Mn5Ga6 (space group C2/m) / r²SCAN / number of electrons in occupied 3d states per Mn atom 5.7 / mean energy of the filled manganese 3d states measured from the Fermi level -2.61 eV / number of electrons in occupied 4s states per Ga atom 1.2 / mean energy of the filled gallium 4s states measured from the Fermi level -6.93 eV / number of electrons in occupied 4p states per Ga atom 2.4 / mean energy of the filled gallium 4p states measured from the Fermi level -3.64 eV
Gd7Pd3 (space group P63mc, no. 186) / r²SCAN / number of electrons in occupied 5d states per Gd atom 2.1 / mean energy of the filled gadolinium 5d states measured from the Fermi level -1.65 eV / number of electrons in occupied 4f states per Gd atom 7.0 / mean energy of the filled gadolinium 4f states measured from the Fermi level -5.73 eV / number of electrons in occupied 4d states per Pd atom 9.2 / mean energy of the filled palladium 4d states measured from the Fermi level -3.67 eV
Sc2AuSn (space group I4/mmm, no. 139) / r²SCAN / number of electrons in occupied 3d states per Sc atom 1.9 / mean energy of the filled scandium 3d states measured from the Fermi level -1.81 eV / number of electrons in occupied 5d states per Au atom 9.6 / mean energy of the filled gold 5d states measured from the Fermi level -4.96 eV / number of electrons in occupied 5s states per Sn atom 1.4 / mean energy of the filled tin 5s states measured from the Fermi level -7.90 eV
Cs2Ag2TiTe4 (space group C222, no. 21) / r²SCAN+rVV10 / number of electrons in occupied 5p states per Cs atom 6.0 / band center ε_5p − E_VBM of occupied Cs states -8.74 eV / number of electrons in occupied 4d states per Ag atom 9.9 / band center ε_4d − E_VBM of occupied Ag states -4.04 eV / number of electrons in occupied 3d states per Ti atom 2.8 / band center ε_3d − E_VBM of occupied Ti states -1.75 eV